Pb2BaBr6 in P-31m
functional: r2SCAN+rVV10
energy above the convex hull: 76 meV/atom
atomization energy per atom: 3.40 eV/atom
crystallographic density D_x: 4.90 g/cm^3
energy of formation including the spin-orbit interaction: -1.415 eV/atom

ZnCaO2 in Pna21, (100) facet, outermost layer CaO, subsurface Zn
functional: DFT (r2SCAN)
energy of filled surface states above the top of the valence band: 0.14 eV
isotropic part of the surface stress tensor (positive for tension): 0.0 N/m